Simulation summary

- TiS2 (P42/mnm): GFN1-xTB (tight binding) (remark: doubtful: it relaxed to a cell whose proportions differ from the given one's by over 8%) cell volume V (6 atoms) 109.1 Å³
- MgSb2 (Pna21): DFT-PBEsol cell volume V (Z = 4) 426.7 Å³, volume per atom 35.56 Å³
- Hf3Ti5C4S2O2 (Pm): DFT-PBEsol cell volume V 191.6 Å³, number of atoms in the cell 16
- Ca3Ir2C (C2/c): DFT-r2SCAN cell volume V (24 atoms) 511.9 Å³
- La4N2O3 (C2/m): r2SCAN+rVV10 cell volume V 344.2 Å³, number of formula units Z 2
- Ta2Au (Fmmm): DFT-PBEsol cell volume V 206.7 Å³, number of atoms in the cell 12
- Fe3N2 (Pnma): DFT-r2SCAN cell volume V (20 atoms) 180.2 Å³
- BaAgScTe2Se (Cmcm): r2SCAN+rVV10 cell volume V 681.8 Å³, number of formula units Z 4
- BiCuOSe (P4/nmm): DFT-r2SCAN cell volume V (8 atoms) 138.6 Å³, volume per atom 17.33 Å³
- Co2PdNi (Pmmm): SevenNet-0 (machine-learned potential) cell volume V 48.60 Å³, number of formula units Z 1, volume per atom 12.15 Å³
- KAlO2 (Fd-3m): DFT (LDA) cell volume V 502.6 Å³, number of atoms in the cell 32
- CsCl-type PtMn: DFT-PBEsol (remark: not the ground state) cell volume V 29.13 Å³, number of atoms in the cell 2
- beta-K3AlF6 (I4/m): r2SCAN+D3 cell volume V (Z = 10) 1482 Å³, volume per atom 14.82 Å³
- LuNbO4 (P-4m2): SevenNet-l3i5 (machine-learned potential) cell volume V (6 atoms) 67.87 Å³
- GaZn2Ge (R3m): r2SCAN+SOC cell volume V (hexagonal axes, 12 atoms) 214.8 Å³
- RbO3F (R3m): WC cell volume V (hexagonal axes) 291.0 Å³, number of formula units Z 3